Computed values

With r2SCAN meta-GGA, we obtain for Ga₂Al₂InSb₃As₂ (Cm) a mean bond length between the Sb site and its 4 nearest neighbours of 2.694 Å.
Calculations on Ga₂In₃Sb₂As₃ (Cm) with r2SCAN meta-GGA yield a mean bond length between the Sb site and its 4 nearest neighbours of 2.743 Å.